Calculated properties

r2SCAN+rVV10 run on copper gold indium telluride (CuAuIn2Te4) in I-42m, no. 121 finished: unit cell volume (Z = 2) = 499.7 Å³
optPBE-vdW run on CoCN2 in P6_3/mmc, no. 194 finished: cell volume = 72.82 Å³, number of atoms in the cell = 8
PET-OMAD-S (machine-learned potential) run on barium strontium magnesium phosphide (BaSr3Mg2P4) in Cm, no. 8 finished: cell volume = 542.2 Å³, number of atoms in the cell = 20
revPBE+D3 run on farringtonite (Mg3(PO4)2) finished: cell volume V = 317.7 Å³, number of formula units Z = 2
r²SCAN run on CaCu5-type YNi5 finished: unit cell volume = 79.44 Å³, number of atoms in the cell = 6, volume per atom = 13.24 Å³
SevenNet-0+D3(BJ) (machine-learned potential) run on SrSc2ZrO6 in P4/mmm finished: volume of the conventional unit cell = 126.9 Å³, number of atoms in the cell = 10
GGA-PBEsol run on strontium indium tantalum oxide (Sr2InTaO6) in C2/m, no. 12 finished: volume of the unit cell (20 atoms) = 267.6 Å³
TPSS run on sodium bismuth telluride (NaBiTe2) in R-3m, no. 166 finished: cell volume V (hexagonal axes) = 399.0 Å³, number of atoms in the cell = 12
HSE run on Ba4MgO5 in I4/m finished: cell volume = 374.3 Å³, number of formula units Z = 2, volume per atom = 18.72 Å³
rev-vdW-DF2+U run on lutetium osmium aluminum boride (LuOs2Al2B) in P4/mmm, no. 123 finished: unit cell volume = 94.31 Å³, number of formula units Z = 1, volume per atom = 15.72 Å³
vdW-DF2 run on AuCu3-type LuPd3 finished: unit cell volume = 74.80 Å³, number of atoms in the cell = 4, volume per atom = 18.70 Å³
PBE+D3(BJ) run on Ga2SeS in R3m, no. 160 finished: volume of the unit cell (hexagonal axes, 12 atoms) = 278.1 Å³, volume per atom = 23.17 Å³
GGA-PBEsol run on vanadium tungsten oxide (VWO4) in Cmmm, no. 65 (remark: not the ground state) finished: volume of the conventional unit cell (12 atoms) = 125.1 Å³, volume per atom = 10.43 Å³
r²SCAN run on zincblende CrS finished: volume of the conventional unit cell (Z = 4) = 162.8 Å³
PET-OMat-S (machine-learned potential) run on lanthanum niobium oxide (La2Nb2O9) in C2/m, no. 12 finished: volume of the unit cell (Z = 2) = 396.5 Å³
HSE run on Na2H4InO4Br in P4/nmm finished: conventional cell volume (24 atoms) = 333.6 Å³, volume per atom = 13.90 Å³